Computed values

compound  symmetry  functional  remark  result
HfTi2N3  P-3m1  DFT-r2SCAN  -  cell volume V (6 atoms) 61.56 Å³; volume per atom 10.26 Å³
WBeB  P63/mmc  DFT-PBEsol  -  cell volume 54.90 Å³; number of formula units Z 2
tetragonal ordered Ba0.5Sr0.5TiO3  #99  rSCAN  -  unit cell volume 123.8 Å³; number of atoms in the cell 10
trigonal NTa2Zn4  #143  DFT-r2SCAN  -  cell volume V 892.1 Å³; number of formula units Z 9
triclinic Ag24P7RhTe32  #1  r2SCAN+rVV10  -  conventional cell volume (64 atoms) 1841 Å³; volume per atom 28.77 Å³
Zr2Fe2Cu  C2/c  DFT-r2SCAN  -  volume of the conventional unit cell 308.3 Å³; number of formula units Z 4
4H-Ge  P63/mmc  PET-MAD-S 1.6 (machine-learned potential)  -  unit cell volume 184.1 Å³; number of atoms in the cell 8; volume per atom 23.02 Å³
tetragonal FeInPt2  #123  DFT-r2SCAN  not the ground state  conventional cell volume (Z = 1) 62.80 Å³; volume per atom 15.70 Å³
cubic yttrium scandium aluminum garnet  #230  HSE06+D3  -  volume of the conventional unit cell (Z = 8) 1826 Å³
Ta4NiP  P4/mcc  DFT-r2SCAN  -  unit cell volume (Z = 2) 185.0 Å³
tetragonal IrNb4Ti4  #139  SevenNet-l3i5 (machine-learned potential)  -  cell volume V 306.6 Å³; number of atoms in the cell 18
orthorhombic ordered HgSe0.125Te0.875  #25  DFT-r2SCAN  -  unit cell volume (16 atoms) 557.1 Å³; volume per atom 34.82 Å³
CrNi3  Pmmm  TM  doubtful  unit cell volume (Z = 1) 42.14 Å³
Sc2Hf5ZrN2  Amm2  DFT-PBE  -  volume of the conventional unit cell 374.9 Å³; number of formula units Z 2; volume per atom 18.74 Å³
monoclinic Bi2Cl8Mg3S2  #12  r2SCAN+D4  -  volume of the unit cell 731.6 Å³; number of formula units Z 2
cubic GaYb  #221  DFT-r2SCAN  -  cell volume V 45.16 Å³; number of atoms in the cell 2